orthorhombic Y<sub>3</sub>Pt<sub>2</sub>Sn<sub>3</sub> (space group Cmcm, No. 63) / r2SCAN / shear modulus 49.0 GPa / Young's modulus 126 GPa / Poisson ratio 0.29 / density 8.99 g/cm³ / hydrostatic bulk modulus 99.6 GPa / universal anisotropy index 0.14
tetragonal CaCu<sub>2</sub>O<sub>2</sub> (space group I4<sub>1</sub>/amd, No. 141) / r2SCAN+U+rVV10 / shear modulus 35 GPa / Young's modulus 95 GPa
tetragonal Ba<sub>2</sub>CrMn<sub>2</sub>P<sub>2</sub>O<sub>2</sub> (space group I4/mmm, No. 139) / r2SCAN / shear modulus 52 GPa / Young's modulus 126 GPa
MnPtF6 (space group R-3) / r2SCAN / shear modulus 22 GPa / Young's modulus 52 GPa
orthorhombic CsIn<sub>3</sub>O<sub>5</sub> (space group Pnma, No. 62) / r2SCAN / shear modulus 35 GPa / Young's modulus 92 GPa
CaIn2F8 (space group C2/m) / r2SCAN / shear modulus 27 GPa / Young's modulus 71 GPa
Mg3RhSn (space group Cmcm) / r2SCAN / shear modulus 34.8 GPa / Young's modulus 90.0 GPa / Poisson ratio 0.29 / density 5.02 g/cm³ / hydrostatic bulk modulus 72.8 GPa / universal anisotropy index 0.75
monoclinic Mg<sub>2</sub>B<sub>2</sub>O<sub>5</sub> / r2SCAN / shear modulus 65.7 GPa / Young's modulus 168 GPa / Poisson ratio 0.28 / density 2.92 g/cm³ / hydrostatic bulk modulus 123 GPa / universal anisotropy index 0.63 [experimental value: density 2.91 g/cm³ (suanite, measured specific gravity); Mg2B2O5 (phase not stated): Young's modulus 264.6 GPa (single crystal, whisker, along whisker axis)]
orthorhombic HfZr<sub>2</sub>FeRh<sub>2</sub>Al<sub>3</sub> (space group Amm2, No. 38) / r2SCAN / shear modulus 56.0 GPa / Young's modulus 149 GPa / Poisson ratio 0.33 / density 7.76 g/cm³ / hydrostatic bulk modulus 145 GPa / universal anisotropy index 1.3
Mg4CrRh5 (space group P4/mmm) / r2SCAN / shear modulus 69.4 GPa / Young's modulus 178 GPa / Poisson ratio 0.29 / density 7.60 g/cm³ / hydrostatic bulk modulus 138 GPa / universal anisotropy index 0.44
Rb2SnO2 (space group P212121) / r2SCAN / shear modulus 14.4 GPa / Young's modulus 34.8 GPa / Poisson ratio 0.20 / density 4.37 g/cm³ / hydrostatic bulk modulus 19.5 GPa / universal anisotropy index 0.37
rhombohedral Sc<sub>4</sub>Hf<sub>3</sub>WN<sub>8</sub> (space group R-3m, No. 166) / PBEsol / shear modulus 179 GPa / Young's modulus 437 GPa
cryolite-type Na<sub>3</sub>CrF<sub>6</sub> / r2SCAN+U / shear modulus 28 GPa / Young's modulus 72 GPa
orthorhombic SrAg<sub>2</sub>GeS<sub>4</sub> (space group I222, No. 23) / r2SCAN / shear modulus 18.3 GPa / Young's modulus 48.7 GPa / Poisson ratio 0.33 / density 4.63 g/cm³ / hydrostatic bulk modulus 44.9 GPa / universal anisotropy index 0.48 [experimental value: SrAg2GeS4 (tetragonal, I-42m): density 4.688 g/cm³ (calculated from X-ray cell)]
rhombohedral Nb<sub>2</sub>V<sub>3</sub>Cr (space group R-3m, No. 166) / r2SCAN / shear modulus 66.4 GPa / Young's modulus 180 GPa / Poisson ratio 0.36 / density 7.32 g/cm³ / hydrostatic bulk modulus 208 GPa / universal anisotropy index 0.11
tetragonal YNiCuGe<sub>2</sub> (space group I-4m2, No. 119) / r2SCAN / shear modulus 57.5 GPa / Young's modulus 149 GPa / Poisson ratio 0.30 / density 7.28 g/cm³ / hydrostatic bulk modulus 121 GPa / universal anisotropy index 0.19
monoclinic Mg<sub>6</sub>Zn<sub>5</sub>In (space group P2/m, No. 10) / r2SCAN / shear modulus 18.1 GPa / Young's modulus 49.0 GPa / Poisson ratio 0.35 / density 4.44 g/cm³ / hydrostatic bulk modulus 54.5 GPa / universal anisotropy index 6.9
monoclinic YTh<sub>3</sub>Cr<sub>8</sub>Al<sub>6</sub>C<sub>6</sub> (space group Cm, No. 8) / r2SCAN / shear modulus 95 GPa / Young's modulus 225 GPa
monoclinic AgZn<sub>2</sub>GaSe<sub>4</sub> (space group Pm, No. 6) / r2SCAN / shear modulus 20.5 GPa / Young's modulus 55.0 GPa / Poisson ratio 0.34 / density 5.40 g/cm³ / hydrostatic bulk modulus 57.0 GPa / universal anisotropy index 0.31
monoclinic Ba<sub>2</sub>CaGa<sub>2</sub>As<sub>4</sub> (space group C2/m, No. 12) / r2SCAN+rVV10 / shear modulus 26.8 GPa / Young's modulus 67.4 GPa / Poisson ratio 0.26 / density 5.22 g/cm³ / hydrostatic bulk modulus 45.9 GPa / universal anisotropy index 0.25
monoclinic InCrF<sub>3</sub> (space group C2/m, No. 12) / r2SCAN+U+rVV10 / shear modulus 13.2 GPa / Young's modulus 34.4 GPa / Poisson ratio 0.31 / density 4.85 g/cm³ / hydrostatic bulk modulus 26.2 GPa / universal anisotropy index 3.8
trigonal CsRhMo<sub>2</sub>O<sub>8</sub> (space group P-3m1, No. 164) / r2SCAN / shear modulus 19.6 GPa / Young's modulus 49.2 GPa / Poisson ratio 0.26 / density 4.06 g/cm³ / hydrostatic bulk modulus 24.3 GPa / universal anisotropy index 1.6
Zr3SnO8 (space group P2) / PBEsol / shear modulus 39 GPa / Young's modulus 105 GPa
Ho3Ni6Al2 (space group Im-3m) / r2SCAN / shear modulus 59 GPa / Young's modulus 150 GPa